Computed values

When GdBaI5 (#15) is calculated with r²SCAN+rVV10, the net magnetic moment is 0.00 μB/formula unit.

When Cd3AgCsTe4 (#21) is calculated with r²SCAN+rVV10, the net magnetic moment is 0.00 μB/formula unit.

We ran r2SCAN on Ni2RbB2 (#63) and found that its net magnetic moment is 0.00 μB/formula unit.

When baddeleyite-type TiO2 (P21/c) is calculated with r²SCANh, the net magnetic moment is 0.00 μB/formula unit.

We ran r²SCAN+U on KCeMgBr6 (P-31c) and found that its net magnetic moment is 1.00 μB/formula unit.

When Ga2TeSe2 (#109) is calculated with r²SCAN+rVV10, the net magnetic moment is 0.00 μB/formula unit.

We ran r²SCAN+U on Mn3Cr2Nb(PO4)6 (P1) and found that its net magnetic moment is 0.00 μB/formula unit.

When SnZnBaS4 (#82) is calculated with vdW-DF-cx, the net magnetic moment is 0.00 μB/formula unit.